DFT (r2SCAN) predicts that BeZn2Se3 in P3m1 has a cell volume V (6 atoms) of 125.4 Å³.
DFT (r2SCAN) gives ScCoSb in F-43m a cell volume V (Z = 4) of 226.9 Å³.
r²SCAN+rVV10 predicts that RbBaMg3As3 in P4/nmm has a cell volume V (Z = 2) of 422.7 Å³.
DFT-PBE gives BC$_2$P in P222$_1$ a cell volume V of 66.76 Å³, a number of atoms in the cell of 8 and a volume per atom of 8.345 Å³.
DFT (r2SCAN) gives HoWO$_4$Cl in C2/m a cell volume V of 481.3 Å³, a number of formula units Z of 4 and a volume per atom of 17.19 Å³.
r²SCAN+rVV10 predicts that GeSiSe$_4$ in Aea2 has a cell volume V (24 atoms) of 644.4 Å³ and a volume per atom of 26.85 Å³.
DFT-PBEsol gives Ca3MnReS7 in I4mm a cell volume V of 499.2 Å³ and a number of atoms in the cell of 24.
SOGGA predicts that BaAgIn$_6$ in P4/mmm has a cell volume V (Z = 1) of 211.6 Å³.
DFT-PBEsol predicts that MgZn$_4$S$_4$Se in R3m has a cell volume V (hexagonal axes, 30 atoms) of 615.0 Å³.
DFT-PBEsol gives Pt$_2$CoRu$_5$Al$_8$ in I4/mmm a cell volume V (Z = 2) of 421.8 Å³.
hybrid DFT (HSE06) gives AlB$_3$SbAs$_3$ in Pm a cell volume V of 134.7 Å³ and a number of atoms in the cell of 8.
PET-OMat-S (machine-learned potential) gives Ga$_8$N$_4$P$_2$SbAs in Cm a cell volume V (32 atoms) of 549.5 Å³ and a volume per atom of 17.17 Å³.
PET-OMat-S (machine-learned potential) gives cesium hexafluoronickelate(IV) (Cs$_2$NiF$_6$) in Fm$\bar{3}$m a cell volume V of 742.2 Å³ and a number of formula units Z of 4.
DFT (r2SCAN) gives TaPt in P4/mmm a cell volume V of 32.24 Å³ and a number of atoms in the cell of 2.
DFT-PBEsol gives Pd$_4$Au$_4$Ge in I4/mmm a cell volume V (18 atoms) of 283.9 Å³.
DFT (r2SCAN) predicts that Ag$_2$AuSiS$_4$ in I$\bar{4}$2m has a cell volume V of 344.3 Å³ and a number of formula units Z of 2.
SOGGA predicts that InSb in I41/amd has a cell volume V (8 atoms) of 204.7 Å³ and a volume per atom of 25.59 Å³.
DFT-PBE predicts that CdGaS2Cl in P2/m has a cell volume V of 120.3 Å³ and a number of formula units Z of 1.
DFT (r2SCAN) predicts that Pb$_6$S$_5$Te in C2/m has a cell volume V of 672.1 Å³ and a number of atoms in the cell of 24.
DFT (r2SCAN) gives TlFeO₃ in Pnma a cell volume V of 227.6 Å³ and a number of formula units Z of 4.
SevenNet-l3i5 (machine-learned potential) predicts that PbVO$_2$Se in P4/mmm has a cell volume V (Z = 1) of 80.92 Å³.
DFT (r2SCAN) gives Mg$_2$HgO$_3$ in C2/m a cell volume V of 270.1 Å³ and a number of atoms in the cell of 24.
PET-OMat-S (machine-learned potential) predicts that TaWCo$_3$ in Cc has a cell volume V (Z = 4) of 260.7 Å³.
DFT (r2SCAN) gives BaBiO2I in Cmcm a cell volume V of 511.8 Å³ and a number of atoms in the cell of 20.
DFT (r2SCAN) gives delta-tungsten mononitride a cell volume V of 20.37 Å³ and a number of formula units Z of 1.
DFT (r2SCAN) predicts that BaHg$_2$Zn$_2$ in I4/mmm has a cell volume V (10 atoms) of 251.9 Å³.
DFT (r2SCAN) predicts that Y$_2$ScAlN$_4$ in I4/mmm has a cell volume V of 201.8 Å³ and a number of formula units Z of 2.
PBE+U predicts that V2ReOsO8 in P21/m has a cell volume V of 261.4 Å³, a number of atoms in the cell of 24 and a volume per atom of 10.89 Å³.
DFT (r2SCAN) predicts that PuMnGe in Pmn2$_1$ has a cell volume V (12 atoms) of 241.4 Å³.
DFT (r2SCAN) predicts that BaTl$_2$O$_4$ in Cmcm has a cell volume V of 441.8 Å³ and a number of formula units Z of 4.
DFT-PBEsol gives V4AlGeC2 in P-6m2 a cell volume V of 92.80 Å³ and a number of formula units Z of 1.
SevenNet-l3i5 (machine-learned potential) predicts that CaGaGeH in P3m1 has a cell volume V of 71.82 Å³ and a number of atoms in the cell of 4.